First-principles data

At the r2SCAN level, ordered Na0.25Li0.75NO3 [R32] shows a ΔH_f of -1.0 eV atom⁻¹.